Compound & Symmetry & Functional & Remark & Highest Γ-point phonon frequency [cm^-1] \\
\hline
C6H6Br3N & P21/m & r²SCAN+rVV10 & without LO-TO splitting & 3214 \\